Computed values

cubic BaMg<sub>3</sub>S<sub>4</sub> in Pm-3m
functional: PET-OMAD-S (machine-learned potential)
remark: doubtful: the cell and its end members may not have kept one structure
energy of mixing from MgS and BaS in the Fm-3m structure: 342.8 meV/atom